Compound & Space group & Method & Calculated band gap E_g [eV] \\
\hline
tetragonal NbGa2Al & No. 119 & HSE & 0.00 \\